PbSn3TeSe3 (Amm2) was studied in PBEsol, where its cell volume V (Z = 2) equals 451.2 Å³ and its volume per atom equals 28.20 Å³.